Computed values

crystal  space group  method  remark  result
AlSb  F-43m  r2SCAN  -  volume of the conventional unit cell 235.8 Å³; number of atoms in the cell 8
La$_{4}$Sr$_{3}$Ge$_{13}$  Cmcm, #63  PBEsol  -  volume of the conventional unit cell 1928 Å³; number of atoms in the cell 80; volume per atom 24.10 Å³
β-KrF2  P42/mnm  r²SCAN+rVV10  -  volume of the conventional unit cell 115.1 Å³; number of atoms in the cell 6
ThCr2Si2-type Ru$_{2}$BaAs$_{2}$  I4/mmm, #139  CHGNet 0.3.0 (machine-learned potential)  -  volume of the conventional unit cell 219.2 Å³; number of atoms in the cell 10; volume per atom 21.92 Å³
Fe$_{3}$NiO$_{6}$  Cmmm, #65  r²SCAN+rVV10  not the ground state  volume of the conventional unit cell (Z = 2) 186.8 Å³
TaErC$_{2}$  R-3m, #166  r2SCAN  -  volume of the conventional unit cell (hexagonal axes) 152.3 Å³; number of atoms in the cell 12
Ni$_{3}$CrS$_{4}$  P-43m, #215  PET-OMat-S (machine-learned potential)  -  volume of the conventional unit cell (8 atoms) 139.8 Å³
Nb3Co4Ge4  Immm  r2SCAN  -  volume of the conventional unit cell (22 atoms) 302.5 Å³; volume per atom 13.75 Å³
HoCa$_{2}$SbO$_{6}$  Pc, #7  r2SCAN  -  volume of the conventional unit cell 258.8 Å³; number of atoms in the cell 20
ThRh3B2  P6/mmm  r2SCAN  -  volume of the conventional unit cell (6 atoms) 81.78 Å³
AlNaTe$_{2}$  Fdd2, #43  r²SCAN+rVV10  -  volume of the conventional unit cell (32 atoms) 1005 Å³
AsGa$_{2}$AlP$_{4}$  P-4m2, #115  PBEsol  -  volume of the conventional unit cell 170.0 Å³; number of formula units Z 1; volume per atom 21.25 Å³
A15 Mo3Al  Pm-3n  HSE06  -  volume of the conventional unit cell (8 atoms) 118.4 Å³
PtBa$_{6}$S  R-3, #148  r2SCAN  -  volume of the conventional unit cell (hexagonal axes, Z = 3) 1217 Å³
Rb$_{2}$Se$_{5}$  C2/m, #12  PBEsol  -  volume of the conventional unit cell (Z = 2) 417.9 Å³
L11 AgPt  R-3m, #166  PBEsol  -  volume of the conventional unit cell (hexagonal axes) 93.78 Å³; number of atoms in the cell 6
CaAl2Si2-type BaMg2As2  P-3m1  PBEsol  -  volume of the conventional unit cell (Z = 1) 132.7 Å³; volume per atom 26.54 Å³
Ti$_{4}$Hf$_{3}$N$_{7}$  R-3m, #166  r2SCAN  -  volume of the conventional unit cell (hexagonal axes) 437.1 Å³; number of formula units Z 3; volume per atom 10.41 Å³
Bi  I4/mmm, #139  r2SCAN  -  volume of the conventional unit cell 62.61 Å³; number of atoms in the cell 2
SnHfPb$_{2}$O$_{6}$  Pmm2, #25  MACE-MPA-0 (machine-learned potential)  -  volume of the conventional unit cell (Z = 1) 143.9 Å³
Ga$_{2}$V$_{6}$C  Immm, #71  PBEsol  -  volume of the conventional unit cell (18 atoms) 224.9 Å³; volume per atom 12.49 Å³
ReMo3S8  P-6m2  GFN1-xTB (tight binding)  doubtful: it relaxed to a cell whose proportions differ from the given one's by over 8%  volume of the conventional unit cell (12 atoms) 213.0 Å³
KAu(IO3)4  P-1  r2SCAN  -  volume of the conventional unit cell (18 atoms) 292.3 Å³
α-quartz SiO$_{2}$  P3$_{1}$21, #152  Tersoff (force field)  -  volume of the conventional unit cell 123.6 Å³; number of formula units Z 3